First-principles data

compound & space group & method & formation energy [eV per atom] \\
\hline
Hf2Zr2Ni3As8 & P-4m2 & DFT-PBEsol & -0.78 \\
Mn-Fe-Zn-Al compound Mn$_3$FeZn$_2$Al$_2$ & Fmmm, no. 69 & DFT-PBEsol & -0.09 \\
Sr-Ir compound Sr$_3$Ir & Pnma, no. 62 & optB86b-vdW & -0.19 \\
CSi$_2$Sn$_3$ & Imm2, no. 44 & DFT-PBEsol & 0.43 \\
AlAs$_2$B$_3$N$_2$ & Cm, no. 8 & DFT (LDA) & -0.39 \\
NbSeTe$_3$W & P3m1, no. 156 & vdW-DF-cx & -0.32 \\
C10H5Ag2N3O4 & Cc & r2SCAN+rVV10 & -0.28 \\
InGeTe2 & P4/mmm & DFT-PBEsol & -0.17 \\
B$_2$Ba$_3$O$_{12}$Ti$_3$ & P$\bar{6}$2m, no. 189 & DFT-HSE06 & -3.07 \\
Fe$_2$IrRuSi$_4$Sr$_2$ & C222, no. 21 & MACE-MPA-0 (machine-learned potential) & -0.56 \\
yttrium indium carbide (Y$_3$InC$_2$) & Cmcm, no. 63 & DFT-r2SCAN & -0.50 \\
Y7Ge & Cmcm & DFT-r2SCAN & -0.26 \\